{"compound": "RuFe2Pd", "space_group": "P4/mmm", "method": "PBEsol", "remark": "doubtful", "unit cell volume (Z = 1) [Å³]": 51.87, "volume per atom [Å³]": 12.97}